Calculated properties

When NaBa2Al2H11 in I4/mmm is calculated with DFT-r2SCAN, the electron density of states mass is 1.2 m_e, the effective density of conduction states at 300 K is 3.2e+19 per cm³, the distance to the next conduction band is 0.41 eV, the hole mass is 0.98 m_e, the hole density of states mass is 1.0 m_e and the effective density of valence states at 300 K is 2.5e+19 per cm³.
When Ag2CdSiSeS3 in Cm is calculated with DFT-r2SCAN, the electron density of states mass is 0.20 m_e, the effective density of conduction states at 300 K is 2.3e+18 per cm³, the distance to the next conduction band is 1.58 eV, the hole mass is 1.1 m_e, the hole density of states mass is 2.7 m_e and the effective density of valence states at 300 K is 1.1e+20 per cm³.
When CuF2MoO3 in P21/m is calculated with DFT-r2SCAN, the electron density of states mass is 16 m_e, the effective density of conduction states at 300 K is 1.7e+21 per cm³, the distance to the next conduction band of its spin is 0.00 eV, the hole mass is 11 m_e, the hole density of states mass is 10 m_e and the effective density of valence states at 300 K is 8.3e+20 per cm³.
We ran r2SCAN+rVV10 on Br9CeCs3Na2 in P-3m1 and found that its electron density of states mass is 27 m_e, its effective density of conduction states at 300 K is 3.5e+21 per cm³, its distance to the next conduction band is 0.16 eV, its hole mass is 2.9 m_e, its hole density of states mass is 8.6 m_e and its effective density of valence states at 300 K is 6.3e+20 per cm³.